Calculated properties

compound	symmetry	case	method	RMS displacement of Ge along one axis at 298 K (r2SCAN) [angstrom]
TbIrGe	#62	element: Ge	r2SCAN, harmonic	0.074